DFT results

Task: estimate the r²SCAN with HSE06 band edges result for a Ti3Pd5 contact on Ge(111) (remark: this method failed its lab check).
Answer: Schottky barrier height for electrons 0.48 eV and Schottky barrier height for holes 0.17 eV

Task: estimate the r²SCAN+rVV10 with HSE06 band edges result for Pbam Ti9Se2(010) on Pnma Zr3N4(100) (remark: this method failed a lab check: a barrier's change between two metals on one substrate).
Answer: Schottky barrier height for electrons 0.04 eV and Schottky barrier height for holes 1.92 eV

Task: estimate the r²SCAN+rVV10 with HSE06 band edges result for the Nd(0001) (P63/mmc)/InGaP2(100) (P-4m2) [zincblende (110)] interface (remark: this method failed a lab check: a barrier's change between two metals on one substrate; 4f levels left out).
Answer: Schottky barrier height for electrons 0.72 eV and Schottky barrier height for holes 1.06 eV

Q: What does r²SCAN+rVV10 with HSE06 band edges give for the LaPt2(110) (Fd-3m)/Ga2Se3(010) (Cc) interface (remark: this method failed a lab check: a barrier's change between two metals on one substrate)?
A: The Schottky barrier height for electrons is 0.59 eV and the Schottky barrier height for holes is 1.46 eV.

Task: estimate the r²SCAN+rVV10 with HSE06 band edges result for the Pd(110) (Fm-3m)/Ba2ZnAs2(010) (Ibam) interface (remark: this method failed a lab check: a barrier's change between two metals on one substrate).
Answer: Schottky barrier height for electrons 0.419 eV and Schottky barrier height for holes 0.697 eV

Task: estimate the r²SCAN with HSE06 band edges result for Ta2C on Si(001) (remark: this method failed its lab check).
Answer: Schottky barrier height for electrons 0.40 eV and Schottky barrier height for holes 0.71 eV

Task: estimate the r²SCAN with hybrid band edges result for the 1L-MoTe2/a-Al0.9Hf0.1O1.55 interface (remark: a learned potential made the glass; this method failed its lab check).
Answer: E_c(insulator) - E_c(semiconductor) 1.473 eV and E_v(semiconductor) - E_v(insulator) 4.26 eV

Q: What does r²SCAN+rVV10 with HSE06 band edges give for the Cu6Sn5(100) (C2/c)/InGaP2(100) (P-4m2) [zincblende (110)] interface (remark: this method failed a lab check: a barrier's change between two metals on one substrate)?
A: The Schottky barrier height for electrons is 0.97 eV and the Schottky barrier height for holes is 0.81 eV.

Task: estimate the r²SCAN+rVV10 with HSE06 band edges result for the TiGe2(010) (Fddd)/CaMg2As2(0001) (P-3m1) interface (remark: this method failed a lab check: a barrier's change between two metals on one substrate).
Answer: Schottky barrier height for electrons 1.24 eV and Schottky barrier height for holes 0.602 eV

Task: estimate the r²SCAN+rVV10 with HSE06 band edges result for Cmcm TiSi2(010) on P63/mmc MoTe2(0001) (remark: this method failed a lab check: a barrier's change between two metals on one substrate).
Answer: Schottky barrier height for electrons 0.296 eV and Schottky barrier height for holes 0.912 eV